P-type transport in Ba2Mg2As3 [C2/m, No. 12] was studied in HSE06 with spin–orbit coupling, where its thermopower at 600 K for a doping level of 1e+18 cm⁻³ equals 580 μV K⁻¹, its thermopower at 600 K for a doping level of 1e+19 cm⁻³ equals 383 μV K⁻¹, its thermopower at 600 K for a doping level of 1e+20 cm⁻³ equals 188 μV K⁻¹ and its thermopower at 600 K for a doping level of 1e+21 cm⁻³ equals 11 μV K⁻¹. Within r2SCAN with spin–orbit coupling, conduction electrons in Pb2TmSbO6 [R-3, No. 148] is found to have a thermopower at 600 K for a doping level of 1e+18 cm⁻³ of -591 μV K⁻¹, a thermopower at 600 K for a doping level of 1e+19 cm⁻³ of -394 μV K⁻¹, a thermopower at 600 K for a doping level of 1e+20 cm⁻³ of -205 μV K⁻¹ and a thermopower at 600 K for a doping level of 1e+21 cm⁻³ of -67 μV K⁻¹. Within HSE06 with spin–orbit coupling, conduction electrons in MgAs2O6 [P-31m, No. 162] is found to have a thermopower at 600 K for a doping level of 1e+18 cm⁻³ of -462 μV K⁻¹, a thermopower at 600 K for a doping level of 1e+19 cm⁻³ of -268 μV K⁻¹ and a thermopower at 600 K for a doping level of 1e+20 cm⁻³ of -103 μV K⁻¹. Conduction electrons in monoclinic argentic oxide was studied in HSE06 with spin–orbit coupling, where its thermopower at 600 K for a doping level of 1e+18 cm⁻³ equals -658 μV K⁻¹, its thermopower at 600 K for a doping level of 1e+19 cm⁻³ equals -470 μV K⁻¹, its thermopower at 600 K for a doping level of 1e+20 cm⁻³ equals -273 μV K⁻¹ and its thermopower at 600 K for a doping level of 1e+21 cm⁻³ equals -97 μV K⁻¹. Within r2SCAN with spin–orbit coupling, conduction electrons in Bi6MoO12 [R-3, No. 148] is found to have a thermopower at 600 K for a doping level of 1e+18 cm⁻³ of -699 μV K⁻¹, a thermopower at 600 K for a doping level of 1e+19 cm⁻³ of -502 μV K⁻¹, a thermopower at 600 K for a doping level of 1e+20 cm⁻³ of -311 μV K⁻¹ and a thermopower at 600 K for a doping level of 1e+21 cm⁻³ of -144 μV K⁻¹. Within HSE06 with spin–orbit coupling, p-type transport in TaVO5 [Pnma, No. 62] is found to have a thermopower at 600 K for a doping level of 1e+18 cm⁻³ of 746 μV K⁻¹, a thermopower at 600 K for a doping level of 1e+19 cm⁻³ of 547 μV K⁻¹, a thermopower at 600 K for a doping level of 1e+20 cm⁻³ of 349 μV K⁻¹ and a thermopower at 600 K for a doping level of 1e+21 cm⁻³ of 150 μV K⁻¹. Within HSE06 with spin–orbit coupling, electrons in rock-salt CaSe [Fm-3m] is found to have a thermopower at 600 K for a doping level of 1e+18 cm⁻³ of -577 μV K⁻¹, a thermopower at 600 K for a doping level of 1e+19 cm⁻³ of -380 μV K⁻¹, a thermopower at 600 K for a doping level of 1e+20 cm⁻³ of -191 μV K⁻¹ and a thermopower at 600 K for a doping level of 1e+21 cm⁻³ of -58 μV K⁻¹. Within HSE06 with spin–orbit coupling, p-type transport in cubic strontium tin oxide [Pm-3m, No. 221] is found to have a thermopower at 600 K for a doping level of 1e+18 cm⁻³ of 796 μV K⁻¹, a thermopower at 600 K for a doping level of 1e+19 cm⁻³ of 598 μV K⁻¹, a thermopower at 600 K for a doping level of 1e+20 cm⁻³ of 400 μV K⁻¹ and a thermopower at 600 K for a doping level of 1e+21 cm⁻³ of 206 μV K⁻¹. Within r2SCAN with spin–orbit coupling, holes in SnIrS [P21/c] (remark: The undoped crystal's own electrons and holes change the coefficient by 10 μV/K or more up to 10¹⁹ per cm³ at 600 K and up to 10¹⁹ at 900 K, and the second set's often at heavier doping and lower temperature too. Those values hang on the gap, and on giving electrons and holes the same relaxation time. r2SCAN usually makes a gap too narrow. HSE06 gives these bands a gap of 0.70 eV) is found to have a thermopower at 600 K for a doping level of 1e+18 cm⁻³ of 146 μV K⁻¹, a thermopower at 600 K for a doping level of 1e+19 cm⁻³ of 275 μV K⁻¹, a thermopower at 600 K for a doping level of 1e+20 cm⁻³ of 137 μV K⁻¹ and a thermopower at 600 K for a doping level of 1e+21 cm⁻³ of 53 μV K⁻¹. Electrons in BiF5 [I4/m] was studied in r2SCAN with spin–orbit coupling, where its thermopower at 600 K for a doping level of 1e+18 cm⁻³ equals -579 μV K⁻¹, its thermopower at 600 K for a doping level of 1e+19 cm⁻³ equals -382 μV K⁻¹, its thermopower at 600 K for a doping level of 1e+20 cm⁻³ equals -195 μV K⁻¹ and its thermopower at 600 K for a doping level of 1e+21 cm⁻³ equals -65 μV K⁻¹. Within HSE06 with spin–orbit coupling, conduction electrons in vacancy-ordered double perovskite cesium hexachlorotellurate(IV) [Fm-3m, No. 225] is found to have a thermopower at 600 K for a doping level of 1e+18 cm⁻³ of -678 μV K⁻¹, a thermopower at 600 K for a doping level of 1e+19 cm⁻³ of -480 μV K⁻¹, a thermopower at 600 K for a doping level of 1e+20 cm⁻³ of -284 μV K⁻¹ and a thermopower at 600 K for a doping level of 1e+21 cm⁻³ of -102 μV K⁻¹. Conduction electrons in W2SeS3 [P-6m2, No. 187] was studied in r2SCAN with spin–orbit coupling (remark: The undoped crystal's own electrons and holes change the coefficient by 10 μV/K or more up to 10¹⁸ per cm³ at 900 K, and the second set's often at heavier doping and lower temperature too. Those values hang on the gap, and on giving electrons and holes the same relaxation time. r2SCAN usually makes a gap too narrow. HSE06 gives these bands a gap of 1.14 eV), where its thermopower at 600 K for a doping level of 1e+18 cm⁻³ equals -664 μV K⁻¹, its thermopower at 600 K for a doping level of 1e+19 cm⁻³ equals -466 μV K⁻¹, its thermopower at 600 K for a doping level of 1e+20 cm⁻³ equals -273 μV K⁻¹ and its thermopower at 600 K for a doping level of 1e+21 cm⁻³ equals -108 μV K⁻¹. Within r2SCAN with spin–orbit coupling, holes in Ca3ZnO4 [Pmn21] is found to have a thermopower at 600 K for a doping level of 1e+18 cm⁻³ of 787 μV K⁻¹, a thermopower at 600 K for a doping level of 1e+19 cm⁻³ of 589 μV K⁻¹, a thermopower at 600 K for a doping level of 1e+20 cm⁻³ of 390 μV K⁻¹ and a thermopower at 600 K for a doping level of 1e+21 cm⁻³ of 186 μV K⁻¹. P-type transport in Ba2Sb2O2Se3 [C2/m, No. 12] was studied in r2SCAN with spin–orbit coupling (remark: The undoped crystal's own electrons and holes change the coefficient by 10 μV/K or more up to 10¹⁸ per cm³ at 900 K, and the second set's often at heavier doping and lower temperature too. Those values hang on the gap, and on giving electrons and holes the same relaxation time. r2SCAN usually makes a gap too narrow. HSE06 gives these bands a gap of 1.39 eV), where its thermopower at 600 K for a doping level of 1e+18 cm⁻³ equals 592 μV K⁻¹, its thermopower at 600 K for a doping level of 1e+19 cm⁻³ equals 395 μV K⁻¹, its thermopower at 600 K for a doping level of 1e+20 cm⁻³ equals 213 μV K⁻¹ and its thermopower at 600 K for a doping level of 1e+21 cm⁻³ equals 75 μV K⁻¹. Electrons in Y4MgSe7 [Cm] was studied in r2SCAN with spin–orbit coupling (remark: The undoped crystal's own electrons and holes change the coefficient by 10 μV/K or more up to 10¹⁸ per cm³ at 900 K, and the second set's often at heavier doping and lower temperature too. Those values hang on the gap, and on giving electrons and holes the same relaxation time. r2SCAN usually makes a gap too narrow. HSE06 gives these bands a gap of 1.31 eV), where its thermopower at 600 K for a doping level of 1e+18 cm⁻³ equals -543 μV K⁻¹, its thermopower at 600 K for a doping level of 1e+19 cm⁻³ equals -346 μV K⁻¹ and its thermopower at 600 K for a doping level of 1e+20 cm⁻³ equals -157 μV K⁻¹. Within r2SCAN with spin–orbit coupling, p-type transport in BaCa(O2)2 [P-1, No. 2] is found to have a thermopower at 600 K for a doping level of 1e+18 cm⁻³ of 794 μV K⁻¹, a thermopower at 600 K for a doping level of 1e+19 cm⁻³ of 596 μV K⁻¹, a thermopower at 600 K for a doping level of 1e+20 cm⁻³ of 399 μV K⁻¹ and a thermopower at 600 K for a doping level of 1e+21 cm⁻³ of 216 μV K⁻¹. Within HSE06 with spin–orbit coupling, conduction electrons in Cs2SiSe4 [C2/m, No. 12] is found to have a thermopower at 600 K for a doping level of 1e+18 cm⁻³ of -656 μV K⁻¹, a thermopower at 600 K for a doping level of 1e+19 cm⁻³ of -457 μV K⁻¹, a thermopower at 600 K for a doping level of 1e+20 cm⁻³ of -260 μV K⁻¹ and a thermopower at 600 K for a doping level of 1e+21 cm⁻³ of -71 μV K⁻¹. P-type transport in antarcticite (CaCl2·6H2O) was studied in HSE06 with spin–orbit coupling, where its thermopower at 600 K for a doping level of 1e+18 cm⁻³ equals 766 μV K⁻¹, its thermopower at 600 K for a doping level of 1e+19 cm⁻³ equals 567 μV K⁻¹, its thermopower at 600 K for a doping level of 1e+20 cm⁻³ equals 369 μV K⁻¹ and its thermopower at 600 K for a doping level of 1e+21 cm⁻³ equals 172 μV K⁻¹. Electrons in CaGaTaO5 [C2/c] was studied in HSE06 with spin–orbit coupling, where its thermopower at 600 K for a doping level of 1e+18 cm⁻³ equals -593 μV K⁻¹, its thermopower at 600 K for a doping level of 1e+19 cm⁻³ equals -397 μV K⁻¹, its thermopower at 600 K for a doping level of 1e+20 cm⁻³ equals -214 μV K⁻¹ and its thermopower at 600 K for a doping level of 1e+21 cm⁻³ equals -105 μV K⁻¹. Within HSE06 with spin–orbit coupling, conduction electrons in hexagonal GST225 is found to have a thermopower at 600 K for a doping level of 1e+19 cm⁻³ of -266 μV K⁻¹. P-type transport in MgAs2 [I4122, No. 98] was studied in HSE06 with spin–orbit coupling, where its thermopower at 600 K for a doping level of 1e+18 cm⁻³ equals 487 μV K⁻¹, its thermopower at 600 K for a doping level of 1e+19 cm⁻³ equals 294 μV K⁻¹, its thermopower at 600 K for a doping level of 1e+20 cm⁻³ equals 137 μV K⁻¹ and its thermopower at 600 K for a doping level of 1e+21 cm⁻³ equals 104 μV K⁻¹. Within HSE06 with spin–orbit coupling, p-type transport in MgAl2O4 (magnesium aluminium oxide) [Cmcm, No. 63] is found to have a thermopower at 600 K for a doping level of 1e+18 cm⁻³ of 784 μV K⁻¹, a thermopower at 600 K for a doping level of 1e+19 cm⁻³ of 586 μV K⁻¹, a thermopower at 600 K for a doping level of 1e+20 cm⁻³ of 389 μV K⁻¹ and a thermopower at 600 K for a doping level of 1e+21 cm⁻³ of 202 μV K⁻¹. Within HSE06 with spin–orbit coupling, p-type transport in LaAg(CO3)2 [C2/c, No. 15] (remark: The holes are so heavy that they may hop rather than move in bands, which the calculation assumes) is found to have a thermopower at 600 K for a doping level of 1e+18 cm⁻³ of 828 μV K⁻¹, a thermopower at 600 K for a doping level of 1e+19 cm⁻³ of 630 μV K⁻¹, a thermopower at 600 K for a doping level of 1e+20 cm⁻³ of 431 μV K⁻¹ and a thermopower at 600 K for a doping level of 1e+21 cm⁻³ of 228 μV K⁻¹. Within r2SCAN with spin–orbit coupling, conduction electrons in Ti3Ni4Bi2Sb2 [I-42m, No. 121] (remark: The undoped crystal's own electrons and holes change the coefficient by 10 μV/K or more up to 10¹⁹ per cm³ at 600 K and up to 10²⁰ at 900 K, and the second set's often at heavier doping and lower temperature too. Those values hang on the gap, and on giving electrons and holes the same relaxation time. HSE06 gives these bands a gap of 0.63 eV) is found to have a thermopower at 600 K for a doping level of 1e+18 cm⁻³ of -247 μV K⁻¹, a thermopower at 600 K for a doping level of 1e+19 cm⁻³ of -492 μV K⁻¹, a thermopower at 600 K for a doping level of 1e+20 cm⁻³ of -313 μV K⁻¹ and a thermopower at 600 K for a doping level of 1e+21 cm⁻³ of -142 μV K⁻¹. Within HSE06 with spin–orbit coupling, holes in Sr2AlO3F [P4/nmm] is found to have a thermopower at 600 K for a doping level of 1e+18 cm⁻³ of 652 μV K⁻¹, a thermopower at 600 K for a doping level of 1e+19 cm⁻³ of 453 μV K⁻¹, a thermopower at 600 K for a doping level of 1e+20 cm⁻³ of 255 μV K⁻¹ and a thermopower at 600 K for a doping level of 1e+21 cm⁻³ of 73 μV K⁻¹. Within HSE06 with spin–orbit coupling, conduction electrons in LiB13C2 [Imma, No. 74] is found to have a thermopower at 600 K for a doping level of 1e+18 cm⁻³ of -655 μV K⁻¹, a thermopower at 600 K for a doping level of 1e+19 cm⁻³ of -457 μV K⁻¹, a thermopower at 600 K for a doping level of 1e+20 cm⁻³ of -264 μV K⁻¹ and a thermopower at 600 K for a doping level of 1e+21 cm⁻³ of -105 μV K⁻¹. Within HSE06 with spin–orbit coupling, p-type transport in La3Ge3Cl2 [C2/m, No. 12] is found to have a thermopower at 600 K for a doping level of 1e+18 cm⁻³ of -16 μV K⁻¹, a thermopower at 600 K for a doping level of 1e+19 cm⁻³ of -16 μV K⁻¹, a thermopower at 600 K for a doping level of 1e+20 cm⁻³ of -17 μV K⁻¹ and a thermopower at 600 K for a doping level of 1e+21 cm⁻³ of -27 μV K⁻¹. Conduction electrons in Ca4SnS5 [I4, No. 79] was studied in r2SCAN with spin–orbit coupling, where its thermopower at 600 K for a doping level of 1e+18 cm⁻³ equals -617 μV K⁻¹, its thermopower at 600 K for a doping level of 1e+19 cm⁻³ equals -420 μV K⁻¹, its thermopower at 600 K for a doping level of 1e+20 cm⁻³ equals -233 μV K⁻¹ and its thermopower at 600 K for a doping level of 1e+21 cm⁻³ equals -110 μV K⁻¹. P-type transport in YOF (yttrium oxide fluoride) [Pnma, No. 62] was studied in r2SCAN with spin–orbit coupling, where its thermopower at 600 K for a doping level of 1e+18 cm⁻³ equals 835 μV K⁻¹, its thermopower at 600 K for a doping level of 1e+19 cm⁻³ equals 637 μV K⁻¹, its thermopower at 600 K for a doping level of 1e+20 cm⁻³ equals 440 μV K⁻¹ and its thermopower at 600 K for a doping level of 1e+21 cm⁻³ equals 249 μV K⁻¹. P-type transport in GaSe2 [P-1, No. 2] was studied in HSE06 with spin–orbit coupling, where its thermopower at 600 K for a doping level of 1e+18 cm⁻³ equals 733 μV K⁻¹, its thermopower at 600 K for a doping level of 1e+19 cm⁻³ equals 535 μV K⁻¹, its thermopower at 600 K for a doping level of 1e+20 cm⁻³ equals 337 μV K⁻¹ and its thermopower at 600 K for a doping level of 1e+21 cm⁻³ equals 142 μV K⁻¹. Electrons in Mg2Si [Fm-3m] was studied in r2SCAN with spin–orbit coupling (remark: The undoped crystal's own electrons and holes change the coefficient by 10 μV/K or more up to 10¹⁹ per cm³ at 600 K and up to 10¹⁹ at 900 K, and the second set's often at heavier doping and lower temperature too. Those values hang on the gap, and on giving electrons and holes the same relaxation time. r2SCAN usually makes a gap too narrow. HSE06 gives these bands a gap of 0.55 eV), where its thermopower at 600 K for a doping level of 1e+18 cm⁻³ equals -211 μV K⁻¹, its thermopower at 600 K for a doping level of 1e+19 cm⁻³ equals -336 μV K⁻¹, its thermopower at 600 K for a doping level of 1e+20 cm⁻³ equals -176 μV K⁻¹ and its thermopower at 600 K for a doping level of 1e+21 cm⁻³ equals -80 μV K⁻¹. Within HSE06 with spin–orbit coupling, conduction electrons in TaNiTe5 [Cmcm, No. 63] is found to have a thermopower at 600 K for a doping level of 1e+18 cm⁻³ of -2 μV K⁻¹, a thermopower at 600 K for a doping level of 1e+19 cm⁻³ of -2 μV K⁻¹, a thermopower at 600 K for a doping level of 1e+20 cm⁻³ of -2 μV K⁻¹ and a thermopower at 600 K for a doping level of 1e+21 cm⁻³ of -3 μV K⁻¹.